First-principles data

We ran r2SCAN meta-GGA on O12 P4 Sn1 Zn1 [C2/c, no. 15] and found that its shear modulus is 21.8 GPa, its Young's modulus is 56.6 GPa, its Poisson ratio is 0.30, its density is 3.52 g/cm³, its hydrostatic bulk modulus is 41.5 GPa and its universal anisotropy index is 2.8.

We ran r²SCAN+rVV10 on Ag1 O7 Se2 Ta1 [Cmcm, no. 63] and found that its shear modulus is 39.5 GPa, its Young's modulus is 94.9 GPa, its Poisson ratio is 0.20, its density is 6.15 g/cm³, its hydrostatic bulk modulus is 47.1 GPa and its universal anisotropy index is 2.5.

When Ba3Ge4Te [I4/mcm] is calculated with r²SCAN+rVV10, the shear modulus is 18 GPa and the Young's modulus is 45 GPa.

We ran r2SCAN meta-GGA on SrAuP [P63/mmc] and found that its shear modulus is 42 GPa and its Young's modulus is 105 GPa.

When ZrCrFe [Amm2] is calculated with r2SCAN meta-GGA, the shear modulus is 58.8 GPa, the Young's modulus is 148 GPa, the Poisson ratio is 0.26, the density is 7.01 g/cm³, the hydrostatic bulk modulus is 103 GPa and the universal anisotropy index is 0.09.

We ran r²SCAN+U on O26 P2 W7 [P321, no. 150] and found that its shear modulus is 32 GPa and its Young's modulus is 77 GPa.

We ran r2SCAN meta-GGA on Co1 Ni1 Si1 [Pnma, no. 62] and found that its shear modulus is 94 GPa and its Young's modulus is 246 GPa.

We ran r²SCAN+rVV10 on O13 P2 W3 [Amm2, no. 38] and found that its shear modulus is 70 GPa and its Young's modulus is 164 GPa.

We ran r²SCAN+U on Cr1 Cu3 Ho1 O12 Ti3 [R-3, no. 148] and found that its shear modulus is 124 GPa and its Young's modulus is 316 GPa.

We ran r2SCAN meta-GGA on Ag1 Au3 Sr2 [Cm, no. 8] and found that its shear modulus is 20.9 GPa, its Young's modulus is 55.9 GPa, its Poisson ratio is 0.34, its density is 9.75 g/cm³, its hydrostatic bulk modulus is 53.8 GPa and its universal anisotropy index is 0.49.

We ran r²SCAN+rVV10 on Bi2 Cu2 O4 Sc1 Te2 [I4/mmm, no. 139] and found that its shear modulus is 39.3 GPa, its Young's modulus is 101 GPa, its Poisson ratio is 0.28, its density is 7.93 g/cm³, its hydrostatic bulk modulus is 72.0 GPa and its universal anisotropy index is 0.84.

We ran r2SCAN meta-GGA on Ga1 La2 P3 Pd4 [P-4m2, no. 115] and found that its shear modulus is 44.3 GPa, its Young's modulus is 119 GPa, its Poisson ratio is 0.34, its density is 7.89 g/cm³, its hydrostatic bulk modulus is 126 GPa and its universal anisotropy index is 0.37.

We ran r²SCAN+rVV10 on Sr2CaGaO [P4/mmm] and found that its shear modulus is 33.8 GPa, its Young's modulus is 82.0 GPa, its Poisson ratio is 0.21, its density is 4.02 g/cm³, its hydrostatic bulk modulus is 47.1 GPa and its universal anisotropy index is 0.15.

We ran r2SCAN meta-GGA on HfZrRuPtSnTe [Pmm2] and found that its shear modulus is 65 GPa and its Young's modulus is 169 GPa.

When TlV3O8 [P21/m] is calculated with r²SCAN+U, the shear modulus is 15 GPa and the Young's modulus is 39 GPa.

We ran r2SCAN meta-GGA on AuSb2 [Pa-3] and found that its shear modulus is 29.6 GPa, its Young's modulus is 79.2 GPa, its Poisson ratio is 0.34, its density is 9.58 g/cm³, its hydrostatic bulk modulus is 81.5 GPa and its universal anisotropy index is 0.23. Experimentally, it has a density of 9.98 g/cm³ (cubic).

We ran r2SCAN meta-GGA on Ag2 Ga1 La1 [Amm2, no. 38] and found that its shear modulus is 23.7 GPa, its Young's modulus is 64.0 GPa, its Poisson ratio is 0.35, its density is 8.03 g/cm³, its hydrostatic bulk modulus is 72.4 GPa and its universal anisotropy index is 1.2.

We ran r2SCAN meta-GGA on Sc2PdIn8 [P4/mmm] and found that its shear modulus is 25.3 GPa, its Young's modulus is 67.8 GPa, its Poisson ratio is 0.34, its density is 7.52 g/cm³, its hydrostatic bulk modulus is 70.9 GPa and its universal anisotropy index is 0.19.

When Al2 Ca1 Ga2 [I4/mmm, no. 139] is calculated with r2SCAN meta-GGA, the shear modulus is 35.4 GPa, the Young's modulus is 90.2 GPa, the Poisson ratio is 0.27, the density is 3.94 g/cm³, the hydrostatic bulk modulus is 65.9 GPa and the universal anisotropy index is 0.11.

We ran r2SCAN meta-GGA on LaY3Co8P8 [P4/mmm] and found that its shear modulus is 95.9 GPa, its Young's modulus is 235 GPa, its Poisson ratio is 0.23, its density is 6.54 g/cm³, its hydrostatic bulk modulus is 141 GPa and its universal anisotropy index is 0.38.

When SrTiF6 [R-3] is calculated with r2SCAN meta-GGA, the shear modulus is 8.7 GPa, the Young's modulus is 14.0 GPa, the Poisson ratio is -0.20, the density is 3.05 g/cm³, the hydrostatic bulk modulus is 1.1 GPa and the universal anisotropy index is 19.

When Ba1 C2 O6 Zn1 [R3, no. 146] is calculated with r2SCAN meta-GGA, the shear modulus is 27 GPa and the Young's modulus is 73 GPa.

We ran r2SCAN meta-GGA on Al2 Ir2 Mn2 Ta1 V1 [P-4m2, no. 115] and found that its shear modulus is 141 GPa, its Young's modulus is 356 GPa, its Poisson ratio is 0.26, its density is 12.1 g/cm³, its hydrostatic bulk modulus is 252 GPa and its universal anisotropy index is 0.01.

We ran r2SCAN meta-GGA on Au1 La2 Rh2 [Cmmm, no. 65] and found that its shear modulus is 16.7 GPa, its Young's modulus is 46.8 GPa, its Poisson ratio is 0.40, its density is 9.73 g/cm³, its hydrostatic bulk modulus is 77.7 GPa and its universal anisotropy index is 2.5.

We ran r²SCAN+rVV10 on C12H8N2NaO8P [P-1, no. 2] and found that its shear modulus is 9.5 GPa, its Young's modulus is 24.7 GPa, its Poisson ratio is 0.30, its density is 1.86 g/cm³, its hydrostatic bulk modulus is 18.7 GPa and its universal anisotropy index is 5.9.

When Ag1 La2 Pt2 [P4/mbm, no. 127] is calculated with r2SCAN meta-GGA, the shear modulus is 23.8 GPa, the Young's modulus is 65.4 GPa, the Poisson ratio is 0.37, the density is 10.6 g/cm³, the hydrostatic bulk modulus is 85.2 GPa and the universal anisotropy index is 0.77.

We ran r²SCAN+rVV10 on As4 Hg2 Si1 Sn1 [I-4, no. 82] and found that its shear modulus is 28.8 GPa, its Young's modulus is 75.0 GPa, its Poisson ratio is 0.30, its density is 6.80 g/cm³, its hydrostatic bulk modulus is 63.5 GPa and its universal anisotropy index is 0.74.

We ran r2SCAN meta-GGA on damiaoite (PtIn2) and found that its shear modulus is 31 GPa and its Young's modulus is 86 GPa.

When B1 Pd2 Y1 [P6222, no. 180] is calculated with r2SCAN meta-GGA, the shear modulus is 49.1 GPa, the Young's modulus is 132 GPa, the Poisson ratio is 0.34, the density is 8.02 g/cm³, the hydrostatic bulk modulus is 140 GPa and the universal anisotropy index is 0.05.

When B4 Cr1 Nd1 [Pbam, no. 55] is calculated with GGA-PBEsol, the shear modulus is 197 GPa and the Young's modulus is 450 GPa.

When LaAgGa [P-6m2] is calculated with r2SCAN meta-GGA, the shear modulus is 26.2 GPa, the Young's modulus is 69.2 GPa, the Poisson ratio is 0.32, the density is 7.30 g/cm³, the hydrostatic bulk modulus is 60.9 GPa and the universal anisotropy index is 0.97.

When F8 Fe2 Mn1 [I-42m, no. 121] is calculated with r²SCAN+U, the shear modulus is 35.2 GPa, the Young's modulus is 95.3 GPa, the Poisson ratio is 0.35, the density is 4.23 g/cm³, the hydrostatic bulk modulus is 104 GPa and the universal anisotropy index is 0.26.